Calculated properties

* 2H-InCuO2 (P63/mmc): PBEsol largest normal-mode wavenumber at the simulation cell's Brillouin-zone center 710.3 cm⁻¹
* HfIrCuSn (I-4m2): PBEsol lowest ω_opt(Γ) (< 0 if imaginary) 90.24 cm⁻¹
* CsCaHF2 (P4/mmm): HSE06 theoretical energy band gap 5.6 eV
* R-3 CaSnO3(0001) on Pnma YScO3(110): r2SCAN+rVV10 work of separation per unit area 1.64 J/m2, shortest interfacial contact distance 2.22 Å, potential step due to the interface dipole -1.13 eV
* TiSn₇O₁₆ (Immm, #71), neutral missing Sn atom, site 4i at 0 0 0.25, Sn-rich: r²SCAN change in net magnetic moment 0.0 μB
* Ba₂CuZn₆Al (R3̄m, #166): r²SCAN bare intraband plasma frequency ħω_p 3.18 eV, minimum Drude plasma frequency over polarization directions 2.99 eV, energy of the lowest plasmon mode 10.60 eV, LSPR quality factor −ε′/ε″ (λ = 633 nm) 0.32, total solar absorptance of an opaque surface 36 %, luminous transmittance T_lum for a 10 nm thin film 22 %
* Ti5MoN6 (C2/m): r²SCAN elongation of the Wulff polyhedron 1, Wulff shape flatness 1.01, weighted surface energy of the Wulff shape 1.39 J/m2, E_form (5 nm NP) -1.562 eV atom⁻¹, equilibrium morphology sphericity 0.81
* KSmSiSe₄ (P2₁, #4): r2SCAN+rVV10 formation energy from the elements -1.4 eV atom⁻¹
* titanium monoantimonide (P6₃/mmc, #194): r²SCAN ρλ product along the least favorable axis 90.4 ×10⁻¹⁶ Ω m²
* C₁₂H₂₀Si₂ (C222₁, #20): r2SCAN+rVV10 average volume of silicon atoms by Bader partitioning 8.9 Å³, average volume of carbon atoms by Bader partitioning 13.2 Å³, average volume of hydrogen atoms by Bader partitioning 7.0 Å³
* PdGeSe₄ (P2/m, #10): rVV10 lowest ω_opt(Γ) (< 0 if imaginary) 79.95 cm⁻¹
* palladium phosphide sulfide (Pbcn, #60): HSE06 + SOC intrinsic a-axis thermopower at 900 K 916 μV/K, intrinsic b-axis thermopower at 900 K -669 μV/K, intrinsic Seebeck coefficient along the c axis at 900 K -832 μV/K
* Zr₅Ga₂Sb₂ (100) (Cmce, #64): r²SCAN vacuum work function 4.5 eV
* Zn₃BeSe₄ (I4̄2m, #121), substitutional Al impurity at the Zn site, site 4d at 0 0.5 0.25, in the growth that favours it most: r2SCAN with HSE06 band edges (remark: further charges may be stable) formation energy with the Fermi level at midgap -0.05 eV
* Y2CrFe (R3m): r²SCAN Y 4d electron count per atom (filled states) 2.0, DOS-weighted average of E − E_F over occupied Y 4d states -1.29 eV, Cr 3d electron count per atom (filled states) 5.1, DOS-weighted average of E − E_F over occupied Cr 3d states -2.36 eV, Fe 3d electron count per atom (filled states) 6.7, DOS-weighted average of E − E_F over occupied Fe 3d states -2.76 eV
* AgPtAsS2 (Cmc21): r2SCAN + SOC (remark: The undoped crystal's own electrons and holes change the coefficient by 10 μV/K or more up to 10¹⁸ per cm³ at 300 K, up to 10¹⁹ at 600 K and up to 10²⁰ at 900 K, and the second set's often at heavier doping and lower temperature too. Those values, of which some even have their sign reversed, hang on the gap, and on giving electrons and holes the same relaxation time. r2SCAN usually makes a gap too narrow. HSE06 gives these bands a gap of 0.69 eV) intrinsic electron or hole concentration at 300 K 2.2e+17 cm⁻³, intrinsic electron or hole concentration at 600 K 5.9e+18 cm⁻³, intrinsic electron or hole concentration at 900 K 3e+19 cm⁻³